Computed values

formula  space group  system  method  remark  result
Sc5Si3  P63/mcm  element: Sc  a learned potential, harmonic, at constant volume, without any electrons' part, on a structure that the potential relaxed and DFT didn't  -  harmonic heat capacity at 298 K by a learned potential 179.2 J/(mol K)
BaIr4In6  I-42m  -  r²SCAN  -  energy above hull 44 meV/atom; cohesive energy 4.39 eV/atom; states at Fermi level 0.64 per eV per atom; unenhanced Sommerfeld coefficient 16.5 mJ/(mol K²); density 10.71 g/cm³; formation energy with spin-orbit coupling -0.304 eV/atom
scandium monosulfide (ScS)  P63/mmc  -  r²SCAN  -  lowest optical phonon at the zone centre (negative if imaginary) 209.0 cm⁻¹; mean linear thermal expansion coefficient at 300 K 10.53 10⁻⁶/K; thermal expansion coefficient across the c axis at 300 K 10.80 10⁻⁶/K; thermal expansion coefficient along the c axis at 300 K 9.994 10⁻⁶/K; mean Grüneisen parameter at 300 K 1.552; heat capacity at constant pressure at 300 K 46.14 J/(mol K)
HoIrGe2  Immm  -  r²SCAN  4f levels left out  energy above hull 0.0 meV/atom; states at Fermi level 0.28 per eV per atom; unenhanced Sommerfeld coefficient 2.64 mJ/(mol K²); density 11.15 g/cm³; formation energy with spin-orbit coupling -0.870 eV/atom
Sc4IrPt3  Pmmm  -  r²SCAN  -  energy above hull 21 meV/atom; cohesive energy 6.28 eV/atom; states at Fermi level 0.49 per eV per atom; unenhanced Sommerfeld coefficient 9.28 mJ/(mol K²); density 11.4 g/cm³; formation energy with spin-orbit coupling -1.223 eV/atom
ordered Ba0.5Sr0.5AgP  P-3m1  -  r²SCAN  -  lowest optical phonon at the zone centre (negative if imaginary) 75.28 cm⁻¹; mean linear thermal expansion coefficient at 300 K 14.74 10⁻⁶/K; thermal expansion coefficient across the c axis at 300 K 13.94 10⁻⁶/K; thermal expansion coefficient along the c axis at 300 K 16.33 10⁻⁶/K; mean Grüneisen parameter at 300 K 1.568; heat capacity at constant pressure at 300 K 73.08 J/(mol K)
K4MgCdSn2  P-6m2  -  r²SCAN  -  energy above hull 23 meV/atom; cohesive energy 1.84 eV/atom; states at Fermi level 0.012 per eV per atom; unenhanced Sommerfeld coefficient 0.24 mJ/(mol K²); density 3.04 g/cm³; formation energy with spin-orbit coupling -0.249 eV/atom
Zr3Co2Ga3  P-62m  +6.75% [1-100]/[0001] shear strain  PBEsol+DMFT  -  electronic heat capacity coefficient γ 12.888 mJ/(mol K²)
Pd5Ni2  I4/mmm  (1 0 0) surface, 4.0 Å thick  PBEsol+DMFT  doubtful: the result may have an error that comes from the set-up or the analysis  electronic heat capacity coefficient γ 59.255 mJ/(mol K²)
EuZn2Si2O7  Cmcm  -  r²SCAN  -  energy above hull 11 meV/atom; cohesive energy 5.51 eV/atom; states at Fermi level 0.08 per eV per atom; unenhanced Sommerfeld coefficient 2.2 mJ/(mol K²); density 4.68 g/cm³
La5SbS4  I4/mmm  -  r²SCAN+rVV10  -  energy above hull 68 meV/atom; cohesive energy 5.83 eV/atom; states at Fermi level 0.47 per eV per atom; unenhanced Sommerfeld coefficient 11.1 mJ/(mol K²); density 5.75 g/cm³; formation energy with spin-orbit coupling -2.209 eV/atom
Mn4O7F  P1  -  r²SCAN+U  -  energy above hull 54 meV/atom; states at Fermi level 0.03 per eV per atom; unenhanced Sommerfeld coefficient 0.8 mJ/(mol K²); density 5.05 g/cm³
BaNiPdGe2  I-4m2  -  r²SCAN  -  energy above hull 63 meV/atom; cohesive energy 4.27 eV/atom; states at Fermi level 0.55 per eV per atom; unenhanced Sommerfeld coefficient 6.50 mJ/(mol K²); density 6.93 g/cm³
La3VO5(OH)3  P21/m  -  r²SCAN+U  -  vibrational entropy (50 K) 21 J/(mol K); vibrational entropy (100 K) 76 J/(mol K); vibrational entropy (200 K) 194 J/(mol K); vibrational entropy (298 K) 292 J/(mol K); vibrational entropy (600 K) 504 J/(mol K); vibrational entropy (1000 K) 675 J/(mol K)
palladium(II) disulfate (PdS2O7)  P21/c  -  r²SCAN  -  vibrational entropy (50 K) 18 J/(mol K); vibrational entropy (100 K) 55 J/(mol K); vibrational entropy (200 K) 124 J/(mol K); vibrational entropy (298 K) 181 J/(mol K); vibrational entropy (600 K) 313 J/(mol K); vibrational entropy (1000 K) 427 J/(mol K)
Ni2Rh2IrPt2  C2/m  -  r²SCAN  -  energy above hull 80 meV/atom; cohesive energy 5.53 eV/atom; states at Fermi level 1.22 per eV per atom; unenhanced Sommerfeld coefficient 20.09 mJ/(mol K²); density 15.84 g/cm³; formation energy with spin-orbit coupling -0.012 eV/atom
Sr2AuN  R-3m  -  r²SCAN  -  vibrational entropy (50 K) 35.2 J/(mol K); vibrational entropy (100 K) 73.2 J/(mol K); vibrational entropy (200 K) 127.6 J/(mol K); vibrational entropy (298 K) 164.0 J/(mol K); vibrational entropy (600 K) 231.6 J/(mol K); vibrational entropy (1000 K) 282.0 J/(mol K)
ScHf2NiIr2Al3  Amm2  -  r²SCAN  -  energy above hull 28 meV/atom; cohesive energy 6.06 eV/atom; states at Fermi level 0.49 per eV per atom; unenhanced Sommerfeld coefficient 10.44 mJ/(mol K²); density 10.38 g/cm³; formation energy with spin-orbit coupling -0.898 eV/atom
amorphous Ge32Se39Te29  -  -  r²SCAN+rVV10  a learned potential made the glass  vibrational entropy at 300 K 5.15 k_B per atom; zero-point energy 25.1 meV/atom
TiAl3-type Pd3In  -  -  r²SCAN  -  isochoric heat capacity (50 K) 38.8 J/(mol K); isochoric heat capacity (100 K) 74.8 J/(mol K); isochoric heat capacity (200 K) 92.4 J/(mol K); isochoric heat capacity (298 K) 96.4 J/(mol K); isochoric heat capacity (600 K) 98.8 J/(mol K); isochoric heat capacity (1000 K) 99.6 J/(mol K)
FeRh6Al5  Cmmm  -  r²SCAN  -  energy above hull 5 meV/atom; cohesive energy 5.62 eV/atom; states at Fermi level 0.24 per eV per atom; unenhanced Sommerfeld coefficient 7.0 mJ/(mol K²); density 8.45 g/cm³
YMgCu2  Fm-3m  -  r²SCAN  -  energy above hull 41 meV/atom; cohesive energy 3.58 eV/atom; states at Fermi level 0.71 per eV per atom; unenhanced Sommerfeld coefficient 6.68 mJ/(mol K²); density 5.51 g/cm³
CaMg3Cu2  P6/mmm  -  r²SCAN  -  energy above hull 94 meV/atom; cohesive energy 2.54 eV/atom; states at Fermi level 0.40 per eV per atom; unenhanced Sommerfeld coefficient 5.70 mJ/(mol K²); density 3.20 g/cm³
Ti5B6  Cmmm  -  r²SCAN  -  vibrational entropy (50 K) 1 J/(mol K); vibrational entropy (100 K) 14 J/(mol K); vibrational entropy (200 K) 72 J/(mol K); vibrational entropy (298 K) 134 J/(mol K); vibrational entropy (600 K) 287 J/(mol K); vibrational entropy (1000 K) 418 J/(mol K)